Calculated properties

| crystal | functional | remark | result |
|---|---|---|---|
| hexagonal WS2(0001)/SiC(111)B (F-43m) | r²SCAN+rVV10 with HSE06 band edges | - | valence-band offset (WS2 minus SiC) 0.16 eV; conduction-band offset (WS2 minus SiC) -0.56 eV |
| P31c Si3N4(10-10) on Cmce Bi2TeO6(010) | r²SCAN+rVV10 with HSE06 band edges | - | valence-band offset (Si3N4 minus Bi2TeO6) 1.25 eV; conduction-band offset (Si3N4 minus Bi2TeO6) 4.42 eV |
| cubic CuCl(110)/rock-salt MgO(100) | r²SCAN+rVV10 with HSE06 band edges | - | valence-band offset (CuCl minus MgO) 0.47 eV; conduction-band offset (CuCl minus MgO) -3.86 eV |
| P-3m1 MgO2H2(0001) on P63/mmc CuAlO2(10-10) | r²SCAN+rVV10 with HSE06 band edges | - | valence-band offset (MgO2H2 minus CuAlO2) 0.256 eV; conduction-band offset (MgO2H2 minus CuAlO2) 3.30 eV |
| P63mc CdSe(10-10) on R-3m LaCuO2(01-12) | r²SCAN+rVV10 with HSE06 band edges | - | valence-band offset (CdSe minus LaCuO2) 0.28 eV; conduction-band offset (CdSe minus LaCuO2) -2.08 eV |
| half-Heusler YNiSb(100)/orthorhombic BaTiO3(100) | r²SCAN+rVV10 with HSE06 band edges | - | valence-band offset (YNiSb minus BaTiO3) 3.42 eV; conduction-band offset (YNiSb minus BaTiO3) 0.30 eV |
| cubic GaAs(110)/α-SrTa2O6(100) | r²SCAN+rVV10 with HSE06 band edges | - | valence-band offset (GaAs minus SrTa2O6) 4.40 eV; conduction-band offset (GaAs minus SrTa2O6) 0.91 eV |
| tetragonal CdSnP2(110)/tetragonal AlInP2(100) [zincblende (110)] | r²SCAN+rVV10 with HSE06 band edges | not checked against measurements | valence-band offset (CdSnP2 minus AlInP2) 0.29 eV; conduction-band offset (CdSnP2 minus AlInP2) -0.70 eV |
| cubic SrZrO3(110)/cubic MgAl2O4(110) | r²SCAN+rVV10 with HSE06 band edges | - | valence-band offset (SrZrO3 minus MgAl2O4) 0.506 eV; conduction-band offset (SrZrO3 minus MgAl2O4) -1.92 eV |
| cubic NaBr(100)/cubic CsF(100) | r²SCAN+rVV10 with HSE06 band edges | - | valence-band offset (NaBr minus CsF) 2.17 eV; conduction-band offset (NaBr minus CsF) 0.160 eV |
| tetragonal Ba4As2O(110)/hexagonal CdSe(10-10), fit 2 | r²SCAN+rVV10 with HSE06 band edges | - | valence-band offset (Ba4As2O minus CdSe) 1.71 eV; conduction-band offset (Ba4As2O minus CdSe) 1.38 eV |
| cubic CaO(100)/tetragonal Ga2AsP(001) [zincblende (100)] | r²SCAN+rVV10 with HSE06 band edges | - | valence-band offset (CaO minus Ga2AsP) -3.15 eV; conduction-band offset (CaO minus Ga2AsP) 0.403 eV |